First-principles data

At the r2SCAN meta-GGA level, Ca3RuGa3 (C2/m) shows a CIELAB lightness L* of 77, a CIE a* of -2, a color parameter b* of 4 and a colour coordinate C* (CIELAB) of 5. According to r2SCAN meta-GGA, LaMg2AgAu4 (R-3m) has a CIELAB lightness L* of 86, a CIE a* of -1, a color parameter b* of 6 and a colour coordinate C* (CIELAB) of 6. At the r2SCAN meta-GGA level, Sr2Pd5Si4 (Cmce) shows a CIELAB lightness L* of 74, a CIE a* of -1, a color parameter b* of 10 and a colour coordinate C* (CIELAB) of 10. According to r2SCAN meta-GGA, Sc3AgAl3Sn2 (P-62m, hexagonal) has a CIELAB lightness L* of 78, a CIE a* of 3, a color parameter b* of 3 and a colour coordinate C* (CIELAB) of 4. According to r2SCAN meta-GGA, CuAu2Zn4 (R-3m, rhombohedral) has a CIELAB lightness L* of 94, a CIE a* of -8, a color parameter b* of 22 and a colour coordinate C* (CIELAB) of 23. According to r2SCAN meta-GGA, LaMg5Ir2 (Immm, orthorhombic) has a CIELAB lightness L* of 80, a CIE a* of 0.00, a color parameter b* of 6 and a colour coordinate C* (CIELAB) of 6. According to r2SCAN+rVV10, Ba4AuBi2 (R-3m, rhombohedral) has a CIELAB lightness L* of 70, a CIE a* of -3, a color parameter b* of -10 and a colour coordinate C* (CIELAB) of 10. At the r2SCAN meta-GGA level, CaMgPt2Al2 (P-3m1, trigonal) shows a CIELAB lightness L* of 84, a CIE a* of -11, a color parameter b* of 25 and a colour coordinate C* (CIELAB) of 27. According to r2SCAN+U, A-site-ordered BaNdMn2O6 has a CIELAB lightness L* of 45, a CIE a* of 12, a color parameter b* of 20 and a colour coordinate C* (CIELAB) of 23. According to r2SCAN meta-GGA, Y4RhSe3 (Cmmm, orthorhombic) has a CIELAB lightness L* of 63, a CIE a* of -9, a color parameter b* of -3 and a colour coordinate C* (CIELAB) of 10. According to r2SCAN meta-GGA, La5Ir2Ge5 (C2/m, monoclinic) has a CIELAB lightness L* of 72, a CIE a* of 2, a color parameter b* of -2 and a colour coordinate C* (CIELAB) of 3. At the r2SCAN meta-GGA level, SrRhPtGa2 (P4/nmm) shows a CIELAB lightness L* of 83, a CIE a* of -3, a color parameter b* of 8 and a colour coordinate C* (CIELAB) of 8.